1. Zr₂AsN₂ (space group P-3m1, #164): a learned potential, harmonic, at constant volume, without any electrons' part, on a structure that the potential relaxed and DFT didn't harmonic vibrational heat capacity at T = 298 K using a machine-learning force field (MLFF) 99.0 J/(mol K)
2. ScCuO (space group R3, #146): PET-MAD, harmonic, at constant volume, on a structure that the potential relaxed and DFT didn't harmonic vibrational heat capacity at T = 298 K using a machine-learning force field (MLFF) 63.3 J/(mol K)
3. CoBiTeO₆ (space group P-31c, #163): a learned potential, harmonic, at constant volume, without any electrons' part, on a structure that the potential relaxed and DFT didn't harmonic vibrational heat capacity at T = 298 K using a machine-learning force field (MLFF) 162.9 J/(mol K)
4. TaMg₂O₄ (space group Pnnm, #58): PET-MAD, harmonic, at constant volume, on a structure that the potential relaxed and DFT didn't harmonic vibrational heat capacity at T = 298 K using a machine-learning force field (MLFF) 130.9 J/(mol K)